- CeY2In3 (space group P4/mmm): DFT-r2SCAN (remark: doubtful; another spin order may be lower) magnetic moment 0.92 μB/formula unit
- tetragonal Al2FeMnPd2Ti2 (space group #115): DFT-PBEsol (remark: another spin order may be lower) magnetic moment 0.84 μB/formula unit
- tetragonal Fe4Sn3 (space group #139): r²SCAN+rVV10 (remark: another spin order may be lower) magnetic moment 10.57 μB/formula unit
- orthorhombic C2Cs2O4 (space group #55): DFT-r2SCAN magnetic moment 0.00 μB/formula unit
- tetragonal CoNbSe2 (space group #115): DFT (LDA) magnetic moment 0.00 μB/formula unit
- monoclinic Nb2S4Ti (space group #12): DFT-r2SCAN magnetic moment 1.09 μB/formula unit
- rhombohedral Fe7Mn6 (space group #160): DFT-r2SCAN magnetic moment 0.00 μB/formula unit
- beta-Ag2Te (space group #14): DFT-r2SCAN magnetic moment 0.00 μB/formula unit